With DFT (r2SCAN), we obtain for CrNi2Zn (space group P4/mmm) an enthalpy of formation of -0.12 eV/atom.
With DFT (r2SCAN), we obtain for Sr$_{2}$Rh$_{2}$Ge (space group Fdd2) a mean ε2 over 800–2500 nm (interband only, no Drude term) of 26.
With r2SCAN+rVV10 with HSE06 band edges, we obtain for Fm-3m Ir(100) on F-43m GaAs(100), fit 4 (remark: this method failed a lab check: a barrier's change between two metals on one substrate) a Schottky barrier to the conduction band of 1.11 eV and a Schottky barrier to the valence band of 0.195 eV. In the lab, Ir on GaAs shows a Schottky barrier for electrons of 0.91 eV (300 K, n-type, highest reported value).
Calculations on LiLuTi2O6 (space group R3) with MPB, on r2SCAN with the gap of HSE06 yield a lower wavelength bound of a waveguide's anomalous-dispersion regime of 616 nm.